DFT results

PdSn(BO3)2 (space group P-1) / DFT (r2SCAN) / r2SCAN gap without the coupling: 1.37 eV
Li4Al3Ge3O12I (space group P-43n) / DFT (r2SCAN) / r2SCAN gap without the coupling: 3.91 eV
Rb3TlS3 (space group C2/m) / DFT (r2SCAN) / r2SCAN gap without the coupling: 2.26 eV
NaMg2V3O10 (space group P-1) / DFT (r2SCAN) / r2SCAN gap without the coupling: 3.22 eV
K8O3Br2 (space group C2/m) / DFT (r2SCAN) / r2SCAN gap without the coupling: 1.30 eV
Li3Mg2SbO6 (space group C2/m) / DFT (r2SCAN) / r2SCAN gap without the coupling: 4.67 eV
Ba3PN (space group Pmc21) / DFT (r2SCAN) / r2SCAN gap without the coupling: 1.14 eV
Sr2LuSbO6 (space group C2/m) / DFT (r2SCAN) / r2SCAN gap without the coupling: 4.35 eV
Cs2PbF8 (space group C2/m) / DFT (r2SCAN) / r2SCAN gap without the coupling: 3.13 eV
BaAg4S3 (space group Cmcm) / DFT (r2SCAN) / r2SCAN gap without the coupling: 0.62 eV
RbNbH2Cl8 (space group P-1) / DFT (r2SCAN) / r2SCAN gap without the coupling: 2.57 eV
Cs2AuNbS4 (space group Fddd) / DFT (r2SCAN) / r2SCAN gap without the coupling: 1.94 eV